Calculated properties

rhombohedral Ga2O3 [R3m] by SevenNet-0 (machine-learned potential) → unit-cell volume (hexagonal axes, Z = 3) 158.7 Å³, volume per atom 10.58 Å³
hexagonal Fe3Ta3B2C [P-62m] by DFT-PBE → unit-cell volume (Z = 1) 97.11 Å³
hexagonal NiSi3 [P63/mcm] by DFT-r2SCAN → unit-cell volume (Z = 4) 247.0 Å³
trigonal HfLiNaF6 [P312] by DFT-r2SCAN → unit-cell volume 110.3 Å³, number of formula units Z 1
monoclinic CaMo3O13P3 [P21/m] by r²SCAN+U → unit-cell volume (Z = 2) 521.2 Å³
orthorhombic Ni3FeSi8 [Cmmm] by DFT-PBEsol → unit-cell volume 306.4 Å³, number of atoms in the cell 24
orthorhombic Co2MgO3 [Cmc21] by DFT-HSE06 → unit-cell volume (24 atoms) 285.6 Å³
monoclinic BiLuO4 [P21/c] by r²SCAN+D3(BJ) → unit-cell volume (24 atoms) 309.4 Å³
Co4AsP3 [P21/m] by DFT-r2SCAN → unit-cell volume (16 atoms) 188.6 Å³
orthorhombic RhSrC2 [Amm2] by DFT-r2SCAN → unit-cell volume 124.4 Å³, number of formula units Z 2
BaMgAsF [P4/nmm] by DFT-r2SCAN → unit-cell volume 185.7 Å³, number of atoms in the cell 8, volume per atom 23.22 Å³
monoclinic CdAuKS2 [P2/c] by DFT-r2SCAN → unit-cell volume 261.9 Å³, number of formula units Z 2